At the r²SCAN+rVV10 level, Bi23CmSe30S6 in Cm shows a mass density of 7.08 g/cc, a formation energy with respect to competing phases of 95 meV per atom and an E_coh of 3.13 eV/atom.
At the r²SCAN level, Ba2O3 in C2/m, monoclinic shows a mass density of 5.69 g/cc, a formation energy with respect to competing phases of 7 meV per atom and an E_coh of 4.87 eV/atom.
According to r²SCAN, LaNb11O29W in Cm, monoclinic has a mass density of 5.17 g/cc, a formation energy with respect to competing phases of 51 meV per atom, an E_coh of 6.78 eV/atom and a density of states at the Fermi energy of 0.20 per eV per atom.
According to r²SCAN, LaRuB4 in Pbam has a mass density of 7.03 g/cc, a formation energy with respect to competing phases of 95 meV per atom, an E_coh of 6.35 eV/atom and a density of states at the Fermi energy of 0.12 per eV per atom.